Calculated properties

Zn₆Sr₄F₁₉ in I23; r2SCAN; average phonon frequency of the Sr atoms: 121 cm⁻¹; average phonon frequency of the Zn atoms: 174 cm⁻¹; average phonon frequency of the F atoms: 245 cm⁻¹
Al₃Fe in Cmcm; r2SCAN; L* (CIELAB colour): 71; colour parameter a*: -2; CIE 1976 b* coordinate: -1; C*: 3
CdMgS₂ in R3m; r2SCAN; high-frequency relative permittivity: 4.53; phonon contribution to the static permittivity: 2.95; real part of the refractive index: 2.13; birefringence Δn: 0.009; optical reflectivity at photon energies below Eg: 0.130; αe: 12.4 Å³ per formula unit
Y6Mg5In in Cmmm; r2SCAN; reflectivity (450 nm): 52 %; reflectivity (550 nm): 53 %; reflectivity (633 nm): 54 %; reflectivity (650 nm): 54 %
ZrAs₂ in Pnma; HSE06 with spin–orbit coupling; undoped electrical conductivity over relaxation time along the c axis at 300 K: 26 ×10¹⁸ per Ω m s; undoped electrical conductivity over relaxation time along the c axis at 600 K: 29 ×10¹⁸ per Ω m s; undoped electrical conductivity over relaxation time along the c axis at 900 K: 33 ×10¹⁸ per Ω m s
27R-SiC; r2SCAN; ε(0): 9.9; vs experiment: SiC (6H, P63mc): static permittivity 9.7 (298 K)
Ni12RhGa3 in P4/mmm; r2SCAN with spin–orbit coupling; total spin magnetisation (μ₀M_spin): 0.41 T
Fe₂Sr₂OSe₂F₂ in I4/mmm, (103) facet, top layer half a plane of FeO, then Se, from the bulk band edges; r2SCAN; surface IP: 4.11 eV